DFT results

Formula; Space group; Theory; Result
Cs2NiVCl6; I4/mmm; GGA-PBE; "unit cell volume 514.4 Å³; number of formula units Z 2"
Cs2Ga2Te3S; C2/c; HSE; "conventional cell volume 2403 Å³; number of atoms in the cell 64; volume per atom 37.55 Å³"
InAl3P3As; P3m1; GGA-PBEsol; unit-cell volume (8 atoms) 177.7 Å³
Ra3Hg2; P4/mbm; r²SCAN; "cell volume (Z = 2) 457.9 Å³; volume per atom 45.79 Å³"
Cu3VO6; P-1; r²SCAN; cell volume V (Z = 2) 223.2 Å³
ScHfGe4; Amm2; GGA-PBEsol; cell volume V (12 atoms) 210.4 Å³
Cd5MgS4Te2; P3m1; HSE; unit cell volume (Z = 1) 336.6 Å³
BPS4; I-4; r²SCAN+rVV10; unit cell volume (Z = 2) 224.3 Å³
VTiMo2Te8; Pmm2; rVV10; "cell volume 321.6 Å³; number of formula units Z 1"
In4CN2O; I-42m; GGA-PBEsol; conventional cell volume (Z = 2) 254.1 Å³
w-BN; P63mc; PBE+D3(BJ); "cell volume V 23.58 Å³; number of formula units Z 2"
bcc Ba; -; r²SCAN; "volume of the unit cell (2 atoms) 130.4 Å³; volume per atom 65.20 Å³"